Task: estimate the r2SCAN result for orthorhombic BaIn$_{2}$La$_{2}$S$_{7}$ [Pbam].
Answer: quadrupole coupling size (La) 41.5 MHz, highest NQR line (La) 8.21 MHz, field gradient Vzz (In) 5.92 ×10²¹ V/m², field gradient's asymmetry (In) 0.63, quadrupole coupling size (In) 111 MHz and highest NQR line (In) 17.8 MHz

Q: What does r2SCAN give for orthorhombic Mn$_{2}$NiSn$_{3}$ [Cmmm]?
A: The quadrupole coupling size (Ni) is 12.7 MHz and the highest NQR line (Ni) is 6.60 MHz.

Task: estimate the r2SCAN result for tetragonal AsCa$_{2}$Ni$_{4}$Sb$_{3}$ [P$\bar{4}$m2].
Answer: quadrupole coupling size (As) 91.2 MHz and highest NQR line (As) 45.6 MHz

Task: estimate the r²SCAN+U+rVV10 result for CuMn2O6 [P-31m].
Answer: quadrupole coupling size (Mn) 21.3 MHz, highest NQR line (Mn) 6.40 MHz, field gradient Vzz (O) -0.83 ×10²¹ V/m², field gradient's asymmetry (O) 0.05, quadrupole coupling size (O) 0.513 MHz and highest NQR line (O) 0.154 MHz

Task: estimate the r²SCAN+rVV10 result for NaIn4I5 [I4/m].
Answer: quadrupole coupling size (In) 15.6 MHz and highest NQR line (In) 2.50 MHz

Task: estimate the r2SCAN result for hexagonal In$_{3}$PdSc$_{8}$ [P6$_{3}$mc].
Answer: quadrupole coupling size (In) 84.3 MHz and highest NQR line (In) 13.5 MHz

Task: estimate the r2SCAN result for tetragonal Al$_{4}$Cu$_{3}$La$_{2}$Pd [P$\bar{4}$m2].
Answer: quadrupole coupling size (Pd) 18.0 MHz and highest NQR line (Pd) 5.40 MHz

Q: What does r2SCAN give for trigonal As$_{2}$CuLaZn [P3m1]?
A: The quadrupole coupling size (Cu) is 12.2 MHz, the highest NQR line (Cu) is 6.08 MHz, the field gradient Vzz (Zn) is -0.88 ×10²¹ V/m², the field gradient's asymmetry (Zn) is 0.00, the quadrupole coupling size (Zn) is 2.59 MHz and the highest NQR line (Zn) is 0.776 MHz.